When cubic Nd3Ir4Ge13 in Pm-3n is calculated with r2SCAN meta-GGA, the minimum iridium–germanium bond distance d_min is 2.51 angstrom, the minimum Ge–Ge interatomic distance is 2.63 angstrom and the minimum neodymium–germanium bond distance d_min is 3.19 angstrom.
We ran r2SCAN meta-GGA on monoclinic Fe5Sn in C2/m and found that its minimum Fe–Fe interatomic distance is 2.44 angstrom and its minimum iron–tin bond distance d_min is 2.60 angstrom.
We ran r2SCAN meta-GGA on tetragonal ScTa2Pt9 in P4/mmm and found that its minimum tantalum–platinum bond distance d_min is 2.74 angstrom, its minimum Pt–Pt interatomic distance is 2.78 angstrom and its minimum scandium–platinum bond distance d_min is 2.81 angstrom.
When monoclinic SrAg2TiF8 in P2/m is calculated with r2SCAN meta-GGA, the minimum titanium–fluorine bond distance d_min is 1.86 angstrom, the minimum silver–fluorine bond distance d_min is 2.36 angstrom and the minimum strontium–fluorine bond distance d_min is 2.43 angstrom.
When hexagonal Hf5Nb in P-62m is calculated with r2SCAN meta-GGA, the minimum Hf–Hf interatomic distance is 3.07 angstrom and the minimum hafnium–niobium bond distance d_min is 3.07 angstrom.
We ran r2SCAN meta-GGA on Y2CuSi in Amm2 and found that its minimum copper–silicon bond distance d_min is 2.50 angstrom, its minimum yttrium–silicon bond distance d_min is 2.97 angstrom and its minimum yttrium–copper bond distance d_min is 2.99 angstrom.
When orthorhombic ordered Hf0.75Ti0.25In in Pmna is calculated with r2SCAN meta-GGA, the minimum hafnium–indium bond distance d_min is 3.10 angstrom, the minimum hafnium–titanium bond distance d_min is 3.10 angstrom and the minimum In–In interatomic distance is 3.10 angstrom.
When cubic GaUF6 in Fm-3m is calculated with r²SCAN+U, the minimum uranium–fluorine bond distance d_min is 2.08 angstrom and the minimum gallium–fluorine bond distance d_min is 2.56 angstrom.